Compound; Symmetry; Case; Method; Remark; Result
monoclinic Ba2LaTaO6 (barium lanthanum tantalum oxide); P21/c; vacant La site (Va_La); HSE06 hybrid DFT; -; "(3+/2+) level relative to the valence band maximum 1.19 eV; (3+/2+) level's depth below the conduction band minimum 3.90 eV; (0/3−) level relative to the valence band maximum 1.36 eV; (0/3−) level's depth below the conduction band minimum 3.73 eV"
amorphous Y2O3; -; Au on Y's site, mean over sites; HSE06 hybrid DFT; "this method failed its lab check; a learned potential made the glass"; "(0/−) level relative to the valence band maximum 2.63 eV; (0/−) level's depth below the conduction band minimum 2.57 eV; (−/2−) level relative to the valence band maximum 2.08 eV; (−/2−) level's depth below the conduction band minimum 3.12 eV; (0/2−) level relative to the valence band maximum 2.35 eV; (0/2−) level's depth below the conduction band minimum 2.84 eV"
monoclinic Y3ONS2; C2/m; F dopant on a S site (F_S), Wyckoff position 4i (0.22, 0, 0.15); HSE06 hybrid DFT; further charges may be stable; "(+/0) level relative to the valence band maximum 3.16 eV; (+/0) level's depth below the conduction band minimum 0.07 eV"
ZnS; P3m1; S on Zn's site, site 1b at 1/3 2/3 0.13; r2SCAN with HSE06 band edges; -; "(2+/+) level relative to the valence band maximum 0.35 eV; (2+/+) level's depth below the conduction band minimum 3.03 eV; (+/0) level relative to the valence band maximum 0.76 eV; (+/0) level's depth below the conduction band minimum 2.63 eV; (0/−) level relative to the valence band maximum 1.97 eV; (0/−) level's depth below the conduction band minimum 1.42 eV"
4H-SiC; -; pair made of a P dopant on a Si site and a P dopant on a Si site (P_Si–P_Si); HSE06 hybrid DFT; -; "(2+/+) level relative to the valence band maximum 2.81 eV; (2+/+) level's depth below the conduction band minimum 0.33 eV; (+/0) level relative to the valence band maximum 3.04 eV; (+/0) level's depth below the conduction band minimum 0.10 eV"
triclinic GaAl3O6 (gallium aluminum oxide); P-1; vacant Ga site (Va_Ga); r2SCAN with HSE06 band edges; further charges may be stable; "(0/−) level relative to the valence band maximum 1.87 eV; (0/−) level's depth below the conduction band minimum 3.89 eV; (−/2−) level relative to the valence band maximum 2.30 eV; (−/2−) level's depth below the conduction band minimum 3.46 eV; (2−/3−) level relative to the valence band maximum 3.08 eV; (2−/3−) level's depth below the conduction band minimum 2.68 eV"
cubic MgO (magnesium oxide); Fm-3m; Sc dopant on a Mg site (Sc_Mg); PBE0; -; (+/0) level relative to the valence band maximum 6.65 eV
tetragonal Ag2CdSiTe4; I-42m; vacant Si site (Va_Si); HSE06 hybrid DFT; further charges may be stable; "(2+/−) level relative to the valence band maximum 0.64 eV; (2+/−) level's depth below the conduction band minimum 0.47 eV; (−/2−) level relative to the valence band maximum 0.67 eV; (−/2−) level's depth below the conduction band minimum 0.44 eV; (2−/3−) level relative to the valence band maximum 0.96 eV; (2−/3−) level's depth below the conduction band minimum 0.15 eV"